| formula | symmetry | method | E$_f$ [eV per atom] |
|---|---|---|---|
| O3 Pb1 Sn1 | No. 148 | r2SCAN+rVV10 | -1.7 |